MnFe$_2$Zn$_4$ (R-3m, no. 166) by DFT (PBEsol) -> unit-cell volume (hexagonal axes, 21 atoms) 258.1 Å³
Ru$_2$AgP$_3$ (Pm, no. 6) by r2SCAN+rVV10 -> unit-cell volume (Z = 12) 1059 Å³
Cd$_5$STe$_4$ (R3m, no. 160) by HSE06 hybrid DFT -> unit-cell volume (hexagonal axes) 997.5 Å³, number of formula units Z 3, volume per atom 33.25 Å³
CsCl-type IrGa (Pm-3m) by r2SCAN meta-GGA -> unit-cell volume 27.80 Å³, number of formula units Z 1
Ca2Ge3O8 (C2/m) by r2SCAN meta-GGA -> unit-cell volume (26 atoms) 303.4 Å³
CaMgP2Te3Se3 (P1) by rev-vdW-DF2 -> unit-cell volume (10 atoms) 283.8 Å³
CuZn$_5$S$_5$I (Pmc2$_1$, no. 26) by r2SCAN+rVV10 -> unit-cell volume (Z = 2) 494.6 Å³
InAlP$_2$ (P-4m2, no. 115) by DFT (PBEsol) -> unit-cell volume 90.84 Å³, number of atoms in the cell 4
wurtzite cadmium selenide (P6$_3$mc, no. 186) by PBE+D4 -> unit-cell volume (4 atoms) 114.7 Å³, volume per atom 28.68 Å³
VRuSi (F-43m) by DFT (PBEsol) -> unit-cell volume (12 atoms) 182.0 Å³
SrNb6Sn6 (P6/mmm) by r2SCAN meta-GGA -> unit-cell volume 285.2 Å³, number of formula units Z 1
D024 HfPd$_3$ (P6$_3$/mmc, no. 194) by revPBE -> unit-cell volume 263.4 Å³, number of atoms in the cell 16, volume per atom 16.46 Å³
SnSi$_3$C$_4$ (P3m1, no. 156) by DFT-LDA -> unit-cell volume 91.56 Å³, number of atoms in the cell 8, volume per atom 11.45 Å³
lithium indium oxide (P3m1, no. 156) by DFT (PBEsol) -> unit-cell volume 47.16 Å³, number of atoms in the cell 4, volume per atom 11.79 Å³
lanthanum lutetium oxide (P3m1, no. 156) by r2SCAN meta-GGA -> unit-cell volume (5 atoms) 72.04 Å³
InGa$_2$N$_3$ (Cm, no. 8) by PET-OMat-S+D3(BJ) (machine-learned potential) -> unit-cell volume (24 atoms) 308.2 Å³